At the r²SCAN level, Co2ScTi (space group P4/mmm) shows a shear modulus μ of 80.5 GPa, an E of 200 GPa, a Poisson's ratio (μ) of 0.24, a density of 6.08 g/cm3, a bulk modulus of 130 GPa and an A_U of 0.01. According to r²SCAN, AgPt3Sc4 (space group R-3m) has a shear modulus μ of 36.2 GPa, an E of 99.6 GPa, a Poisson's ratio (μ) of 0.38, a density of 9.98 g/cm3, a bulk modulus of 133 GPa and an A_U of 0.53. According to r²SCAN, Ca2NiIrZn (space group Imm2) has a shear modulus μ of 35.8 GPa, an E of 93.4 GPa, a Poisson's ratio (μ) of 0.31, a density of 6.76 g/cm3, a bulk modulus of 78.7 GPa and an A_U of 0.41. According to r2SCAN+rVV10, P6S2Zn11 (space group I-43m) has a shear modulus μ of 40 GPa and an E of 103 GPa. According to r²SCAN, ScTi9N9 (space group P-1) has a shear modulus μ of 171 GPa, an E of 421 GPa, a Poisson's ratio (μ) of 0.23, a density of 5.19 g/cm3, a bulk modulus of 259 GPa and an A_U of 0.04. According to r²SCAN, Na2O2Zn (space group P2_1/c) has a shear modulus μ of 33 GPa and an E of 84 GPa. According to r²SCAN, MgN3TaTi (space group P6_3mc) has a shear modulus μ of 185 GPa and an E of 449 GPa. According to r2SCAN+U, Mo2Ni3O11Te (space group C2/m) has a shear modulus μ of 53 GPa and an E of 136 GPa. According to r2SCAN+rVV10, InRbS2 (space group I4/mcm) has a shear modulus μ of 17.4 GPa, an E of 43.6 GPa, a Poisson's ratio (μ) of 0.25, a density of 4.10 g/cm3, a bulk modulus of 27.9 GPa and an A_U of 1.2. According to r²SCAN, TiCoRuGa (space group F-43m) has a shear modulus μ of 119 GPa, an E of 303 GPa, a Poisson's ratio (μ) of 0.27, a density of 8.88 g/cm3, a bulk modulus of 222 GPa and an A_U of 0.01. According to r²SCAN, Mg5(AsO4)3F (space group P63/m) has a shear modulus μ of 49 GPa and an E of 123 GPa. According to r²SCAN, B6Nb2TiV2 (space group Cmmm) has a shear modulus μ of 227 GPa, an E of 532 GPa, a Poisson's ratio (μ) of 0.17, a density of 6.18 g/cm3, a bulk modulus of 272 GPa and an A_U of 0.06. At the r2SCAN+rVV10 level, La6P2SiTe3 (space group C2/m) shows a shear modulus μ of 37.0 GPa, an E of 93.3 GPa, a Poisson's ratio (μ) of 0.26, a density of 5.81 g/cm3, a bulk modulus of 65.5 GPa and an A_U of 1.5. At the r²SCAN level, As2O16Rb4U3 (space group P2_1/m) shows a shear modulus μ of 24.7 GPa, an E of 62.1 GPa, a Poisson's ratio (μ) of 0.26, a density of 5.58 g/cm3, a bulk modulus of 39.3 GPa and an A_U of 1.4. At the r²SCAN level, CaFe2Ge2 (space group C2/m) shows a shear modulus μ of 54.9 GPa, an E of 135 GPa, a Poisson's ratio (μ) of 0.23, a density of 5.75 g/cm3, a bulk modulus of 81.5 GPa and an A_U of 0.18. At the r²SCAN level, F5KPd2 (space group Pnma) shows a shear modulus μ of 14.5 GPa, an E of 38.2 GPa, a Poisson's ratio (μ) of 0.32, a density of 4.74 g/cm3, a bulk modulus of 33.7 GPa and an A_U of 1.4. At the r2SCAN+rVV10 level, Cl2K2O14Sr4Ti5 (space group Fmm2) shows a shear modulus μ of 42 GPa and an E of 109 GPa. At the r²SCAN level, CS2Ti6 (space group C2/m) shows a shear modulus μ of 89.2 GPa, an E of 226 GPa, a Poisson's ratio (μ) of 0.26, a density of 4.86 g/cm3, a bulk modulus of 158 GPa and an A_U of 0.71. At the r²SCAN level, AsYZr (space group I4/mmm) shows a shear modulus μ of 53.6 GPa, an E of 135 GPa, a Poisson's ratio (μ) of 0.26, a density of 6.36 g/cm3, a bulk modulus of 92.4 GPa and an A_U of 0.60. At the r²SCAN level, Ge4HfZr (space group Amm2) shows a shear modulus μ of 77.6 GPa, an E of 191 GPa, a Poisson's ratio (μ) of 0.23, a density of 8.60 g/cm3, a bulk modulus of 118 GPa and an A_U of 0.21. According to r²SCAN, BiO2SeY (space group Cmcm) has a shear modulus μ of 34 GPa and an E of 90 GPa. According to r²SCAN, Mg2Te3Zn (space group Cmc2_1) has a shear modulus μ of 16 GPa and an E of 42 GPa. At the r2SCAN+rVV10 level, La8S3SiTe4 (space group R-3m) shows a shear modulus μ of 36.7 GPa, an E of 93.3 GPa, a Poisson's ratio (μ) of 0.27, a density of 6.03 g/cm3, a bulk modulus of 67.4 GPa and an A_U of 1.9. At the r2SCAN+rVV10 level, Cs4O4Ru (space group C2/m) shows a shear modulus μ of 13.2 GPa, an E of 34.9 GPa, a Poisson's ratio (μ) of 0.32, a density of 5.41 g/cm3, a bulk modulus of 30.3 GPa and an A_U of 1.2.